DFT (PBEsol) gives RbBSe3 (P21/c) a unit cell volume (20 atoms) of 526.3 Å³.
DFT (PBEsol) predicts that NiAs-type NbS has a conventional cell volume (4 atoms) of 60.42 Å³ and a volume per atom of 15.10 Å³.
DFT (PBEsol) predicts that B4NPSb2 (R3m) has a cell volume V (hexagonal axes, Z = 3) of 322.6 Å³ and a volume per atom of 13.44 Å³.
r2SCAN meta-GGA predicts that LaBiMg6O9 (P21/m) has a cell volume V of 400.9 Å³, a number of formula units Z of 2 and a volume per atom of 11.79 Å³.
DFT (PBEsol) predicts that SrTa2O6 (P4/mmm) has a unit cell volume of 122.7 Å³ and a number of atoms in the cell of 9.
DFT (PBEsol) gives RuCoPtSi6 (Imm2) a volume of the conventional unit cell (Z = 2) of 257.2 Å³ and a volume per atom of 14.29 Å³.
revTPSS gives Sc2GaN3 (I4/mmm) a cell volume (12 atoms) of 131.5 Å³.
PET-OMat-S (machine-learned potential) predicts that Pb2AlNbO6 (P4/mmm) has a conventional cell volume (Z = 1) of 126.7 Å³ and a volume per atom of 12.67 Å³.
r2SCAN meta-GGA gives Sc3Mo2Ge4 (Pnma) a cell volume (36 atoms) of 621.7 Å³ and a volume per atom of 17.27 Å³.
DFT (PBEsol) predicts that In2Te (Cmcm) has a unit cell volume (12 atoms) of 353.2 Å³.
SevenNet-l3i5+D3(BJ) (machine-learned potential) gives K2Sn3Te5 (C2/m) a unit cell volume of 700.2 Å³, a number of atoms in the cell of 20 and a volume per atom of 35.01 Å³.
PET-OMAD-S (machine-learned potential) gives Cs2MgI2Br2 (I4/mmm) a cell volume V of 543.3 Å³ and a number of atoms in the cell of 14.